Calculated properties

SbGa3P4 (R3m) by DFT (PBEsol) => volume of the unit cell (hexagonal axes) 532.4 Å³, number of atoms in the cell 24, volume per atom 22.18 Å³
Zn2GeSiN4 (Pc) by PET-MAD-S 1.6 (machine-learned potential) => volume of the unit cell 172.8 Å³, number of formula units Z 2
Ge2SbInTe5 (P3m1) by rVV10 => volume of the unit cell (9 atoms) 279.4 Å³
InGaS3 (P61) by r2SCAN meta-GGA => volume of the unit cell 718.2 Å³, number of formula units Z 6
LiV2O5 (C2/m) by r²SCAN+U => volume of the unit cell 405.8 Å³, number of atoms in the cell 32
PbHg4Se2Te3 (I-4m2) by PET-OMat-S (machine-learned potential) => volume of the unit cell 729.3 Å³, number of atoms in the cell 20
Hf2TcAl (Fm-3m) by r2SCAN meta-GGA => volume of the unit cell 286.6 Å³, number of formula units Z 4
ordered AlTe0.5Se0.5 (R3m) by PET-OMat-S+D3(BJ) (machine-learned potential) => volume of the unit cell (hexagonal axes) 328.4 Å³, number of atoms in the cell 12, volume per atom 27.37 Å³
AgSn (R-3m) by DFT (PBEsol) => volume of the unit cell (hexagonal axes) 126.5 Å³, number of atoms in the cell 6
RbBiTi2O6 (Amm2) by DFT-LDA => volume of the unit cell 252.0 Å³, number of formula units Z 2, volume per atom 12.60 Å³
WTa4 (C2/m) by r2SCAN meta-GGA => volume of the unit cell 176.0 Å³, number of atoms in the cell 10, volume per atom 17.60 Å³
Cs2AgBiSe3 (P213) by r²SCAN+rVV10 => volume of the unit cell 1011 Å³, number of atoms in the cell 28
zincblende aluminium phosphide (F-43m) by rev-vdW-DF2 => volume of the unit cell 166.3 Å³, number of formula units Z 4
Be2TeSe (P-4m2) by DFT (PBEsol) => volume of the unit cell 77.59 Å³, number of formula units Z 1, volume per atom 19.40 Å³
alpha-B (R-3m) by optB86b-vdW => volume of the unit cell (hexagonal axes) 260.9 Å³, number of atoms in the cell 36, volume per atom 7.247 Å³
LiMgF3 (Pm-3m) by DFT-LDA => volume of the unit cell (5 atoms) 43.42 Å³
ordered Sr0.5Ca1.5ZnN2 (Amm2) by r2SCAN meta-GGA => volume of the unit cell 338.1 Å³, number of atoms in the cell 20
TaSn2S2Se4 (C2/m) by r²SCAN+D3(BJ) => volume of the unit cell (Z = 2) 438.7 Å³
ordered CdSe0.5Te0.5 (P-4m2) by r2SCAN meta-GGA => volume of the unit cell 127.9 Å³, number of atoms in the cell 4
YZr3N4 (Cmmm) by r2SCAN meta-GGA => volume of the unit cell 201.3 Å³, number of atoms in the cell 16
Rb2FeRuO6 (R3m) by MACE-MPA-0 (machine-learned potential) => volume of the unit cell (hexagonal axes, 30 atoms) 501.8 Å³
ZrGe2O6 (C222) by DFT-LDA => volume of the unit cell (18 atoms) 342.2 Å³, volume per atom 19.01 Å³
KF (Fm-3m) by DFT (PBEsol) => volume of the unit cell 149.7 Å³, number of formula units Z 4
ordered AgGa0.5Al0.5S2 (C2) by SevenNet-l3i5+D3(BJ) (machine-learned potential) => volume of the unit cell (16 atoms) 337.7 Å³